Simulation summary

Formula & Space group & Functional & Result \\
\hline
LiSnAs & R-3m, No. 166 & DFT (r2SCAN) & unit-cell volume (hexagonal axes, Z = 6) 400.9 Å³ \\
Ba$_2$MgAs$_2$ & Cmc2$_1$, No. 36 & DFT (r2SCAN) & unit-cell volume (20 atoms) 654.0 Å³ \\
Sr$_{12}$Si$_3$GeO$_4$ & Pm, No. 6 & MACE-MPA-0 (machine-learned potential) & unit-cell volume 513.7 Å³; number of formula units Z 1; volume per atom 25.69 Å³ \\
Al2PSb & Pmn21 & DFT-PBE & unit-cell volume 200.7 Å³; number of formula units Z 2 \\
Pb$_4$V$_2$O$_4$(Se$_2$O$_5$)(SeO$_3$)$_4$ & Fdd2, No. 43 & optB88-vdW & unit-cell volume (Z = 8) 4010 Å³ \\
Y3AlC3 & Pmma & r2SCAN+rVV10 & unit-cell volume 249.6 Å³; number of formula units Z 2; volume per atom 17.83 Å³ \\
Y$_2$NpRu$_3$ & P4/mmm, No. 123 & DFT (r2SCAN) & unit-cell volume (6 atoms) 117.2 Å³ \\
La$_2$Ru$_6$SiGe$_3$ & P-6m2, No. 187 & DFT-PBE & unit-cell volume 212.9 Å³; number of formula units Z 1 \\
LaBiFe$_2$O$_6$ & R3, No. 146 & DFT-PBEsol & unit-cell volume (hexagonal axes) 339.3 Å³; number of atoms in the cell 30 \\
CoAsP & Pbca, No. 61 & DFT (r2SCAN) & unit-cell volume (Z = 8) 336.2 Å³ \\
Mn6ZnSnN2 & P4/mmm & DFT-PBEsol & unit-cell volume 107.5 Å³; number of formula units Z 1 \\
AlSn2TaO6 & Fm-3m & DFT-PBEsol & unit-cell volume (Z = 4) 472.5 Å³ \\